First-principles data

DFT (LDA) run on CuPt-ordered In2AsSb [R3m] finished: cell volume (hexagonal axes) = 367.9 Å³, number of formula units Z = 3
DFT (PBEsol) run on tetragonal WTaHf2Si2 [P-4m2] finished: cell volume (Z = 1) = 101.6 Å³
PBE+U run on CoSO4F [C2/c] finished: cell volume (Z = 4) = 348.6 Å³
DFT (r2SCAN) run on rhombohedral Zr3ScO3N3 [R-3] finished: cell volume (hexagonal axes) = 766.2 Å³, number of formula units Z = 6, volume per atom = 12.77 Å³
DFT (PBE) run on tetragonal SnTiSr2O6 [P4/mmm] finished: cell volume = 130.2 Å³, number of formula units Z = 1
DFT (r2SCAN) run on tetragonal Hg7TiMg8 [P4/mmm] finished: cell volume = 323.8 Å³, number of atoms in the cell = 16
DFT (LDA) run on triclinic MgCu2O4 [P-1] finished: cell volume (14 atoms) = 150.1 Å³
DFT (LDA) run on LaCu2BiO2Se2 [P4mm] finished: cell volume (8 atoms) = 135.8 Å³
hybrid DFT (HSE06) run on tetragonal ThP2S6 [P42/m] finished: cell volume = 493.6 Å³, number of formula units Z = 2
r²SCAN+D4 run on trigonal Si3N2H3Cl11 [P3] finished: cell volume = 608.8 Å³, number of atoms in the cell = 19, volume per atom = 32.04 Å³
DFT (r2SCAN) run on monoclinic YNa3F7 [Cm] finished: cell volume (Z = 2) = 300.1 Å³, volume per atom = 13.64 Å³
DFT (PBEsol) run on tetragonal PtAg [P4/nmm] finished: cell volume = 62.74 Å³, number of atoms in the cell = 4, volume per atom = 15.69 Å³
DFT (r2SCAN) run on tetragonal Sc3GeN [P4/mbm] finished: cell volume (Z = 2) = 164.8 Å³
r²SCAN+rVV10 run on monoclinic ReNbLa2N6 [P21] finished: cell volume = 261.0 Å³, number of formula units Z = 2
DFT (PBEsol) run on Cr3Rh13 [Amm2] finished: cell volume (32 atoms) = 421.4 Å³
DFT (PBEsol) run on monoclinic AlInSc2N4 [P2/m] finished: cell volume = 86.79 Å³, number of atoms in the cell = 8
PET-MAD-S 1.6 (machine-learned potential) run on tetragonal Pd2SrSi2 [P4/nmm] finished: cell volume = 185.7 Å³, number of atoms in the cell = 10
r²SCAN+D3(BJ) run on rhombohedral AgPdLaMg [R3m] finished: cell volume (hexagonal axes) = 269.3 Å³, number of atoms in the cell = 12
DFT (PBEsol) run on tetragonal Na2KCsS2 [P4mm] finished: cell volume (6 atoms) = 165.4 Å³
r²SCAN+rVV10 run on orthorhombic AuBaAs [Cmcm] finished: cell volume = 345.0 Å³, number of formula units Z = 4, volume per atom = 28.75 Å³
DFT (r2SCAN) run on MnPtSi [Pnma] finished: cell volume = 173.9 Å³, number of atoms in the cell = 12, volume per atom = 14.49 Å³
r²SCAN+rVV10 run on Cs2SrMnBr6 [Fm-3m] finished: cell volume (Z = 4) = 1416 Å³
DFT (r2SCAN) run on hexagonal Ru19Ca5P12 [P-62m] finished: cell volume = 534.2 Å³, number of atoms in the cell = 36
hybrid DFT (HSE06) run on Sr4P2BrI [R-3m] finished: cell volume (hexagonal axes) = 803.5 Å³, number of formula units Z = 3
DFT (r2SCAN) run on hexagonal CuTi5Sb3 [P63/mcm] finished: cell volume = 314.6 Å³, number of formula units Z = 2, volume per atom = 17.48 Å³
optB88-vdW run on rhombohedral AlGaSb2 [R3m] finished: cell volume (hexagonal axes, 24 atoms) = 718.9 Å³
r²SCAN+rVV10 run on rhombohedral HgBr2 [R-3m] finished: cell volume (hexagonal axes) = 265.0 Å³, number of atoms in the cell = 9
PET-OMAD-S (machine-learned potential) run on trigonal Zn2MgSe2Te [P3m1] finished: cell volume (6 atoms) = 153.5 Å³, volume per atom = 25.58 Å³
DFT (PBEsol) run on TiMo [Cmmm] finished: cell volume = 61.60 Å³, number of atoms in the cell = 4
HSE06+D3(BJ) run on TaO2 [Fmm2] finished: cell volume = 145.2 Å³, number of formula units Z = 4
DFT (PBE) run on rhombohedral ZnSiN2 [R-3m] finished: cell volume (hexagonal axes, 12 atoms) = 105.5 Å³
SevenNet-0 (machine-learned potential) run on orthorhombic Pb2AsVO6 [Amm2] (remark: doubtful: it relaxed to a cell whose proportions differ from the given one's by over 8%) finished: cell volume (Z = 2) = 363.7 Å³